First-principles data

Crystal & Symmetry & System & Theory & Remark & Workfunction [eV] \\
\hline
Cu3Si & Pm-3m & (111) surface, 6.2 Å film & DFT-LDA & doubtful & 5.1 \\
CaPd$_{4}$In$_{2}$(101) surface & I4/mcm & thickness t = 11.6 Å & GGA-PBEsol & - & 4.1 \\
Nb$_{7}$P$_{4}$(31-3) surface & C2/m & NbP-terminated, with P beneath & r²SCAN & - & 4.1 \\
HfZr2NiIr2Ga3 & Amm2 & (131) surface, ending in NiGa over ZrGa2 & r²SCAN & - & 4.3 \\
Bi3Se3O & P63/m & (0001) surface, 6.0 Å film & r²SCAN & - & 3.5 \\
Mn$_{3}$Ni(10-11) surface & P6$_{3}$/mmc & MnNi-terminated, with MnNi beneath & r²SCAN & - & 4.0 \\
InTi$_{3}$N$_{2}$(10-12) surface & P6$_{3}$/mmc & - & r²SCAN & - & 3.4 \\
Hf$_{5}$Al$_{3}$N(0001) surface & P6$_{3}$/mcm & terminated by N (out of Hf$_{2}$N), with Hf$_{3}$Al$_{3}$ beneath & r²SCAN & - & 4.5 \\